## LiCaPO₄ (lithium calcium phosphate) in Cmcm
DFT-r2SCAN results
total magnetic moment: 0.00 μB/formula unit

## HgMnTe₂ in P3m1
DFT-HSE06 results
remark: not the ground state
magnetic moment: 5.0 μB/formula unit

## Ni₄₅IrTe₃₂ in Pm
DFT-r2SCAN results
remark: the magnetic order is undecided
magnetic moment per formula unit: 7.13 μB

## NiTa₂O₆ (nickel tantalate) in C2/m
LC-ωPBE results
remark: another spin order may be lower
net magnetisation per formula unit: 2.00 μ_B

## Ti3SiN2 in P63/mmc
DFT-PBEsol results
net moment: 0.00 μB/formula unit

## Ca₁₁Pt₂Ge₁₇O₄₈ in P1
DFT-HSE06 results
net moment per formula unit: 0.00 μB

## Ti2Ge in P63/mmc
DFT-r2SCAN results
net magnetisation per formula unit: 0.00 μ_B

## CoCu₅Pd₃ in Imm2
DFT-r2SCAN results
remark: another spin order may be lower
net moment per formula unit: 2.58 μB

## Sc₃TcC₄ in Immm
DFT-r2SCAN results
total spin moment: 0.00 μB per formula unit

## CaMg₃₀HfO₃₂ in P4/mmm
DFT-r2SCAN results
total magnetic moment per formula unit: 0.00 μB

## Li2Al2Si3O10 in P-1
DFT-r2SCAN results
magnetic moment per formula unit: 0.00 μB

## Cs₃GaF₆ in Fm3̄m
r2SCAN+rVV10 results
net magnetisation per formula unit: 0.00 μ_B

## PtSc₂S₄ in P1̄
r2SCAN+rVV10 results
net moment per formula unit: 0.00 μB

## weberite-type Na₂NiCrF₇
DFT-HSE06 results
remark: the magnetic order is undecided
net magnetic moment: 1.00 μB per formula unit

## Co₈Sn in I4/mmm
SOGGA results
total magnetic moment: 11.21 μB/formula unit

## Bi₂MnO₄ in P4₂/mbc
r2SCAN+U results
total magnetic moment per formula unit: 0.00 μB